First-principles data

orthorhombic LiMg₂Te₂I [Cmc2₁] / r2SCAN+rVV10 / net moment 0.00 μB per formula unit
chalcopyrite CaGeN₂ / DFT-PBE / magnetic moment 0.00 μB per formula unit
TaMnH [Amm2] / DFT-PBE (remark: another spin order may be lower) / total spin moment 1.47 μB per formula unit
hexagonal LiV₃Te₄ [P6₃/mmc] / r2SCAN+rVV10 / net magnetic moment 0.00 μB per formula unit